First-principles data

Zn2MnTe3 (P3m1); r²SCAN+rVV10; C11: 77.7 GPa; C12: 33.6 GPa; C13: 31.6 GPa; C33: 87.6 GPa; C44: 16.1 GPa; C14: -6.0 GPa